Computed values

HSE predicts that a B–Ge defect pair (B_C–Ge_Si) in 4H-SiC has a total magnetization for charge state q = 0 of 1 Bohr magnetons and a total magnetization for charge state q = -1 of 0 Bohr magnetons.

HSE gives C on Si's site next to N on Si's site in diamond cubic Si [Fd-3m] a total magnetization for charge state q = 0 of 1 Bohr magnetons and a total magnetization for charge state q = -1 of 0 Bohr magnetons.

HSE predicts that an Al–Li defect pair (Al_Ga–Li_Ga) in alpha-GaN has a total magnetization for charge state q = 0 of 2 Bohr magnetons, a total magnetization for charge state q = -1 of 1 Bohr magnetons and a total magnetization for charge state q = -2 of 0 Bohr magnetons.

HSE predicts that a Ge–Zr defect pair (Ge_Y–Zr_Y) in cubic Y2O3 has a total magnetization for charge state q = +2 of 0 Bohr magnetons, a total magnetization for charge state q = 0 of 0 Bohr magnetons, a total magnetization for charge state q = -1 of 1 Bohr magnetons and a total magnetization for charge state q = -2 of 0 Bohr magnetons.

HSE gives a C–H defect pair (C_O–H_i) in Hf1 O4 Zr1 [Pc, #7] (an ordered alloy) a total magnetization for charge state q = +5 of 0 Bohr magnetons, a total magnetization for charge state q = +3 of 0 Bohr magnetons, a total magnetization for charge state q = +1 of 0 Bohr magnetons, a total magnetization for charge state q = -1 of 0 Bohr magnetons and a total magnetization for charge state q = -3 of 0 Bohr magnetons.

HSE predicts that a B–N defect pair (B_Si–N_O) in Hf1 O4 Si1 [I4_1/amd, #141] (remark: B_Si–N_O(+4) has rearranged away from the named sites) has a total magnetization for charge state q = +4 of 0 Bohr magnetons.

HSE predicts that an Y–vacancy defect pair (Y_Ge–V_O) in hexagonal GeO2 (remark: a lower state of Y_Ge–v_O(+2) may be missing) has a total magnetization for charge state q = +2 of 1 Bohr magnetons.

HSE gives C on Si's site next to a vacancy of Si in β-Si3N4 [P63/m] (remark: C_Si–v_Si(+1) can rearrange into a lower defect; the host may rearrange around C_Si–v_Si(+1); C_Si–v_Si can rearrange into a lower defect; another spin is within 0.1 eV) a total magnetization for charge state q = +1 of 3 Bohr magnetons.

HSE gives a Ge–vacancy defect pair (Ge_Zr–V_Zr) in monoclinic ZrO2 (remark: Ge_Zr–v_Zr(-6) may not be converged) a total magnetization for charge state q = -6 of 0 Bohr magnetons.

HSE gives Ba on Hf's site next to Ba on Hf's site in monoclinic HfO2 [P21/c] (remark: Ba_Hf–Ba_Hf(-2) has rearranged away from the named sites) a total magnetization for charge state q = -2 of 0 Bohr magnetons.

HSE predicts that a N–vacancy defect pair (N_O–V_Al) in rhombohedral LaAlO3 [R-3c, #167] has a total magnetization for charge state q = +2 of 0 Bohr magnetons, a total magnetization for charge state q = +1 of 1 Bohr magnetons, a total magnetization for charge state q = -3 of 1 Bohr magnetons and a total magnetization for charge state q = -4 of 0 Bohr magnetons.

HSE predicts that a Ga–N defect pair (Ga_Si–N_O) in alpha-quartz SiO2 [P3_221, #154] (remark: the host may rearrange around Ga_Si–N_O(+3); Ga_Si–N_O(+3) may not be converged) has a total magnetization for charge state q = +3 of 1 Bohr magnetons.